SevenNet-0 (machine-learned potential) run on Mg3VNi4 (space group R-3m) finished: unit cell volume (hexagonal axes, 24 atoms) = 322.4 Å³
vdW-DF3-opt1 run on orthorhombic WReTeSe3 (space group Pmn2_1, no. 31) finished: unit cell volume = 257.9 Å³, number of formula units Z = 2